| Formula | Space group | Method | Remark | Result |
|---|---|---|---|---|
| PuBr3-type Br₃Nd | - | r2SCAN+rVV10 | - | high-frequency edge of the phonon DOS 197 cm^-1; highest long-wavelength LO phonon frequency ωLO 197 cm^-1; average phonon frequency 113 cm^-1; Debye temperature from the first moment of the phonon density of states 216 K; maximum phonon gap 0 cm^-1; zero-point energy (ZPE) 21.0 meV atom⁻¹ |
| Na2CrF4 | P21/c | r2SCAN+U | - | high-frequency edge of the phonon DOS 548 cm^-1; highest long-wavelength LO phonon frequency ωLO 548 cm^-1; average phonon frequency 239 cm^-1; Debye temperature from the first moment of the phonon density of states 459 K; maximum phonon gap 36 cm^-1; zero-point energy (ZPE) 44.5 meV atom⁻¹ |
| O₆Rh₃Sc | Cmmm | r2SCAN | has imaginary modes; may be too low, without LO-TO splitting | high-frequency edge of the phonon DOS 751 cm^-1 |
| ScVO4 | P2/c | r2SCAN | - | high-frequency edge of the phonon DOS 924 cm^-1; highest long-wavelength LO phonon frequency ωLO 913 cm^-1; average phonon frequency 401 cm^-1; Debye temperature from the first moment of the phonon density of states 769 K; maximum phonon gap 0 cm^-1; zero-point energy (ZPE) 74.5 meV atom⁻¹ |
| FeO₂₄P₆Ti₄ | P1̄ | r2SCAN+U | - | high-frequency edge of the phonon DOS 1287 cm^-1; highest long-wavelength LO phonon frequency ωLO 1282 cm^-1; average phonon frequency 502 cm^-1; Debye temperature from the first moment of the phonon density of states 963 K; maximum phonon gap 248 cm^-1; zero-point energy (ZPE) 93.4 meV atom⁻¹ |
| CCl₂Lu₂ | R3̄m | r2SCAN+rVV10 | - | high-frequency edge of the phonon DOS 595 cm^-1; highest long-wavelength LO phonon frequency ωLO 590 cm^-1; average phonon frequency 223 cm^-1; Debye temperature from the first moment of the phonon density of states 427 K; maximum phonon gap 77 cm^-1; zero-point energy (ZPE) 41.4 meV atom⁻¹ |
| sillenite Bi₁₂GeO₂₀ | - | r2SCAN | - | high-frequency edge of the phonon DOS 709 cm^-1; average phonon frequency 271 cm^-1; Debye temperature from the first moment of the phonon density of states 520 K; maximum phonon gap 46 cm^-1; zero-point energy (ZPE) 50.4 meV atom⁻¹; constant-volume specific heat capacity at 298 K 0.237 J g⁻¹ K⁻¹ |
| HfIn₃Se₈Y₃ | R3̄m | r2SCAN+rVV10 | - | high-frequency edge of the phonon DOS 230 cm^-1; highest long-wavelength LO phonon frequency ωLO 230 cm^-1; average phonon frequency 117 cm^-1; Debye temperature from the first moment of the phonon density of states 225 K; maximum phonon gap 0 cm^-1; zero-point energy (ZPE) 21.8 meV atom⁻¹ |
| Bi₃InTe₆ | R3m | r2SCAN+rVV10 | - | high-frequency edge of the phonon DOS 155 cm^-1; highest long-wavelength LO phonon frequency ωLO 155 cm^-1; average phonon frequency 85 cm^-1; Debye temperature from the first moment of the phonon density of states 163 K; maximum phonon gap 0 cm^-1; zero-point energy (ZPE) 15.8 meV atom⁻¹ |
| NASICON Na₄O₁₂Si₃Zr₂ | - | r2SCAN | - | high-frequency edge of the phonon DOS 1104 cm^-1; highest long-wavelength LO phonon frequency ωLO 1104 cm^-1; average phonon frequency 400 cm^-1; Debye temperature from the first moment of the phonon density of states 767 K; maximum phonon gap 270 cm^-1; zero-point energy (ZPE) 74.4 meV atom⁻¹ |
| In₂O₆Te | Pnnm | r2SCAN | - | high-frequency edge of the phonon DOS 755 cm^-1; highest long-wavelength LO phonon frequency ωLO 755 cm^-1; average phonon frequency 375 cm^-1; Debye temperature from the first moment of the phonon density of states 720 K; maximum phonon gap 26 cm^-1; zero-point energy (ZPE) 69.8 meV atom⁻¹ |
| Zr2TiO6 | P42/mnm | r2SCAN | - | high-frequency edge of the phonon DOS 791 cm^-1; average phonon frequency 356 cm^-1; Debye temperature from the first moment of the phonon density of states 684 K; maximum phonon gap 56 cm^-1; zero-point energy (ZPE) 66.3 meV atom⁻¹; constant-volume specific heat capacity at 298 K 0.529 J g⁻¹ K⁻¹ |